Computed values

ZrRhGa (space group Pnma) by HISS => unit cell volume (12 atoms) 201.8 Å³, volume per atom 16.82 Å³
monoclinic Bi2OSe2 (space group C2/m) by MACE-MPA-0+D3(BJ) (machine-learned potential) => unit cell volume (Z = 4) 490.0 Å³, volume per atom 24.50 Å³
2H-SnS2 (space group P-3m1) by r2SCAN+D3(BJ) => unit cell volume 68.90 Å³, number of formula units Z 1, volume per atom 22.97 Å³
cubic Cr6IrRh (space group Pm-3) by DFT-r2SCAN => unit cell volume 97.07 Å³, number of formula units Z 1
Ge3SiC6 (space group R3m) by GFN1-xTB (tight binding) => unit cell volume (hexagonal axes, 30 atoms) 341.7 Å³
TiCu2Al (space group F-43m) by DFT-HSE06 => unit cell volume (Z = 4) 219.5 Å³, volume per atom 13.72 Å³
hexagonal ScVB4 (space group P6/mmm) by DFT-r2SCAN => unit cell volume (Z = 1) 52.62 Å³
ZnCdHg2S4 (space group P-42m) by DFT-PBEsol => unit cell volume (8 atoms) 190.3 Å³